Simulation summary

According to r²SCAN+rVV10, Mg2Ga2Te2S3 (P-3m1, trigonal) has an average phonon frequency of the Mg atoms of 203 1/cm, an average phonon frequency of the Ga atoms of 179 1/cm, an average phonon frequency of the Te atoms of 115 1/cm and an average phonon frequency of the S atoms of 222 1/cm.
At the r2SCAN level, Be2SeS (P-4m2) shows an average phonon frequency of the Be atoms of 493 1/cm, an average phonon frequency of the Se atoms of 179 1/cm and an average phonon frequency of the S atoms of 287 1/cm.
According to r²SCAN+rVV10, HgGa4Sb4Te (R3m, rhombohedral) has an average phonon frequency of the Hg atoms of 63 1/cm, an average phonon frequency of the Ga atoms of 163 1/cm, an average phonon frequency of the Sb atoms of 128 1/cm and an average phonon frequency of the Te atoms of 113 1/cm.
At the r²SCAN+U level, BaInVF6 (P3m1) shows an average phonon frequency of the Ba atoms of 82 1/cm, an average phonon frequency of the In atoms of 63 1/cm, an average phonon frequency of the V atoms of 319 1/cm and an average phonon frequency of the F atoms of 243 1/cm.
At the r²SCAN+U level, BiCrNbO6 (Cmm2, orthorhombic) shows a ⟨ωph⟩ of 351 1/cm, an equivalent Debye temperature for the first phonon frequency moment of 674 K, a maximum phonon gap of 13 1/cm, a ZPVE of 65.3 meV per atom and a specific heat capacity at constant volume cV (T = 298 K) of 0.385 kJ/(kg K).
At the r2SCAN level, La(CN2)F (P2_1/m, monoclinic) shows an average phonon frequency of the La atoms of 130 1/cm, an average phonon frequency of the C atoms of 866 1/cm, an average phonon frequency of the N atoms of 558 1/cm and an average phonon frequency of the F atoms of 278 1/cm.
According to r²SCAN+U, MgMnSnO4 (Imma, orthorhombic) has an average phonon frequency of the Mg atoms of 319 1/cm, an average phonon frequency of the Mn atoms of 202 1/cm, an average phonon frequency of the Sn atoms of 208 1/cm and an average phonon frequency of the O atoms of 434 1/cm.
At the r2SCAN level, Fe2SeS3 (Pm, monoclinic) shows an average phonon frequency of the Fe atoms of 280 1/cm, an average phonon frequency of the Se atoms of 220 1/cm and an average phonon frequency of the S atoms of 326 1/cm.
According to r2SCAN, BaBr2·2H2O (C2/c) has an average phonon frequency of the Ba atoms of 79 1/cm, an average phonon frequency of the O atoms of 377 1/cm, an average phonon frequency of the H atoms of 1648 1/cm and an average phonon frequency of the Br atoms of 82 1/cm.
According to r²SCAN+rVV10, Ag2HgSnTe2Se2 (C2, monoclinic) has an average phonon frequency of the Ag atoms of 76 1/cm, an average phonon frequency of the Hg atoms of 55 1/cm, an average phonon frequency of the Sn atoms of 131 1/cm, an average phonon frequency of the Te atoms of 107 1/cm and an average phonon frequency of the Se atoms of 141 1/cm.
According to r2SCAN, Mg3WN3 (Cmcm, orthorhombic) has a ⟨ωph⟩ of 375 1/cm, an equivalent Debye temperature for the first phonon frequency moment of 720 K, a maximum phonon gap of 0 1/cm, a ZPVE of 69.8 meV per atom and a specific heat capacity at constant volume cV (T = 298 K) of 0.439 kJ/(kg K).
According to r²SCAN+rVV10, K3BiTe3 (P2_13, cubic) has an average phonon frequency of the K atoms of 106 1/cm, an average phonon frequency of the Bi atoms of 76 1/cm and an average phonon frequency of the Te atoms of 78 1/cm.
At the r²SCAN+rVV10 level, MnSbSe4 (P2/m, monoclinic) shows an average phonon frequency of the Mn atoms of 204 1/cm, an average phonon frequency of the Sb atoms of 127 1/cm and an average phonon frequency of the Se atoms of 132 1/cm.
According to r2SCAN, Ba2Si3O8 (P2_1, monoclinic) has an average phonon frequency of the Ba atoms of 96 1/cm, an average phonon frequency of the Si atoms of 594 1/cm and an average phonon frequency of the O atoms of 488 1/cm.
At the r²SCAN+rVV10 level, Cs2NaErCl6 (Fm-3m) shows an average phonon frequency of the Cs atoms of 48 1/cm, an average phonon frequency of the Na atoms of 180 1/cm, an average phonon frequency of the Er atoms of 114 1/cm and an average phonon frequency of the Cl atoms of 143 1/cm.
According to r2SCAN, ZrAl8C7 (R-3m, rhombohedral) has an average phonon frequency of the Zr atoms of 184 1/cm, an average phonon frequency of the Al atoms of 366 1/cm and an average phonon frequency of the C atoms of 601 1/cm.